Calculated properties

BaYCuSeS2 (space group Cmcm), holes by HSE06+SOC → largest ratio of power factor to scattering time at room temperature 7.7 ×10¹⁰ W/(m K² s), largest ratio of power factor to scattering time at 600 K 20 ×10¹⁰ W/(m K² s), largest ratio of power factor to scattering time at 900 K 31 ×10¹⁰ W/(m K² s)
KNaSO4 (space group P3m1), p-type conduction by HSE06+SOC (remark: The holes are so heavy that they may hop rather than move in bands, which the calculation assumes) → largest ratio of power factor to scattering time at room temperature 18 ×10¹⁰ W/(m K² s), largest ratio of power factor to scattering time at 600 K 19 ×10¹⁰ W/(m K² s), largest ratio of power factor to scattering time at 900 K 18 ×10¹⁰ W/(m K² s)
RuAsP (space group Pmn21), p-type conduction by r2SCAN+SOC (remark: The undoped crystal's own electrons and holes change the coefficient by 10 μV/K or more up to 10¹⁸ per cm³ at 600 K and up to 10¹⁹ at 900 K, and the second set's often at heavier doping and lower temperature too. Those values hang on the gap, and on giving electrons and holes the same relaxation time. r2SCAN usually makes a gap too narrow. HSE06 gives these bands a gap of 0.98 eV) → (PF/τ)_max (300 K, abs(S) ≥ 100 μV/K) 28 ×10¹⁰ W/(m K² s)
C4H18Cl6Hg3N2O2S2 (space group P-1), electron transport by HSE06+SOC → largest ratio of power factor to scattering time at room temperature 4.8 ×10¹⁰ W/(m K² s), largest ratio of power factor to scattering time at 600 K 10 ×10¹⁰ W/(m K² s), largest ratio of power factor to scattering time at 900 K 12 ×10¹⁰ W/(m K² s)
SrHfF6 (space group P21/c), electrons by r2SCAN+SOC → largest ratio of power factor to scattering time at room temperature 1.4 ×10¹⁰ W/(m K² s), largest ratio of power factor to scattering time at 600 K 2.9 ×10¹⁰ W/(m K² s)
Ag3BiCd2O6 (space group C2/m), p-type conduction by r2SCAN+SOC (remark: The undoped crystal's own electrons and holes change the coefficient by 10 μV/K or more up to 10²¹ per cm³ at 300 K, up to 10²¹ at 600 K and up to 10²¹ at 900 K, and the second set's often at heavier doping and lower temperature too. Those values, of which some even have their sign reversed, hang on the overlap, and on giving electrons and holes the same relaxation time. r2SCAN can close a real gap. HSE06 gives these bands a gap of 0.76 eV) → largest ratio of power factor to scattering time at room temperature 30 ×10¹⁰ W/(m K² s), largest ratio of power factor to scattering time at 600 K 44 ×10¹⁰ W/(m K² s), largest ratio of power factor to scattering time at 900 K 40 ×10¹⁰ W/(m K² s)
MgCdSn2As4 (space group I-4), p-type conduction by r2SCAN+SOC (remark: The undoped crystal's own electrons and holes change the coefficient by 10 μV/K or more up to 10¹⁸ per cm³ at 600 K and up to 10¹⁹ at 900 K, and the second set's often at heavier doping and lower temperature too. Those values, of which some even have their sign reversed, hang on the gap, and on giving electrons and holes the same relaxation time. r2SCAN usually makes a gap too narrow. HSE06 gives these bands a gap of 0.80 eV) → largest ratio of power factor to scattering time at room temperature 8.9 ×10¹⁰ W/(m K² s), largest ratio of power factor to scattering time at 600 K 31 ×10¹⁰ W/(m K² s), largest ratio of power factor to scattering time at 900 K 55 ×10¹⁰ W/(m K² s)
CaBi2O4 (space group C2/c), electron transport by HSE → largest ratio of power factor to scattering time at room temperature 7.7 ×10¹⁰ W/(m K² s), largest ratio of power factor to scattering time at 600 K 17 ×10¹⁰ W/(m K² s), largest ratio of power factor to scattering time at 900 K 21 ×10¹⁰ W/(m K² s)